Calculated properties

Crystal, Space group, Functional, Result
BaAg3Ga4, P4/mmm, PET-OMat-S (machine-learned potential), volume of the conventional unit cell 182.8 Å³; number of formula units Z 1; volume per atom 22.85 Å³
BiInSn6Te8, Pm, DFT-r2SCAN, cell volume 1052 Å³; number of atoms in the cell 32; volume per atom 32.88 Å³
Ir2ZnSi, P4/mmm, HISS+SOC, unit cell volume (4 atoms) 52.54 Å³; volume per atom 13.13 Å³
HoOsB2, Pnma, DFT-r2SCAN, unit cell volume 196.5 Å³; number of formula units Z 4
AgSnSb, P3m1, LAK, cell volume V 86.62 Å³; number of atoms in the cell 3
MoRu3Ge4, R3, DFT-r2SCAN, cell volume V (hexagonal axes) 349.5 Å³; number of atoms in the cell 24; volume per atom 14.56 Å³
RuRhAs, P4/nmm, DFT-r2SCAN, unit cell volume (6 atoms) 92.52 Å³
Ag5Pt, Cmmm, r2SCAN+rVV10, volume of the conventional unit cell 198.2 Å³; number of atoms in the cell 12; volume per atom 16.51 Å³
LuPt2In, C2/m, DFT-r2SCAN, unit cell volume 445.9 Å³; number of formula units Z 6
SrCF, C2/m, SevenNet-0 (machine-learned potential), unit cell volume 220.8 Å³; number of formula units Z 4
LiSrLa7Co2O16, P1, r2SCAN+U, volume of the unit cell (27 atoms) 361.8 Å³
C32H16GeI4N8, P-1, r2SCAN+rVV10, cell volume V 754.6 Å³; number of atoms in the cell 61; volume per atom 12.37 Å³
Ba3Cd3SbAs2H3, R3, DFT-PBEsol, "unit-cell volume (hexagonal axes, 36 atoms) 828.8 Å³; volume per atom 23.02 Å³"
Ba2ZrSnO6, Fm-3m, MACE-MPA-0 (machine-learned potential), unit cell volume (40 atoms) 600.0 Å³
Pb4Ga4GeS12, P-42_1c, DFT-PBEsol, volume of the unit cell (42 atoms) 969.8 Å³
ScAl6BC6, R-3m, DFT-r2SCAN, "unit cell volume (hexagonal axes, 42 atoms) 481.3 Å³; volume per atom 11.46 Å³"
zircon-type HfSiO4, -, mBEEF, cell volume V 255.2 Å³; number of formula units Z 4
Mo2ReO8, C2/m, r2SCAN+rVV10, cell volume V (22 atoms) 296.6 Å³
Be2Ru, P6_3/mmc, DFT-PBEsol, cell volume V 112.2 Å³; number of formula units Z 4; volume per atom 9.351 Å³
Ba3HfTa4O15, P4/mbm, r2SCAN+rVV10, unit cell volume 638.9 Å³; number of atoms in the cell 46; volume per atom 13.89 Å³
Al5N3PAs, Imm2, DFT-PBEsol, unit cell volume 281.6 Å³; number of atoms in the cell 20
KAuI4, P2_1/c, PET-OMAD-S (machine-learned potential), cell volume V (Z = 4) 918.7 Å³
Ca3Cu7Zn2, R-3m, DFT-r2SCAN, cell volume (hexagonal axes) 585.4 Å³; number of atoms in the cell 36; volume per atom 16.26 Å³
Bi2Pb2O7, Fd-3m, DFT-PBEsol, volume of the unit cell (Z = 8) 1287 Å³; volume per atom 14.62 Å³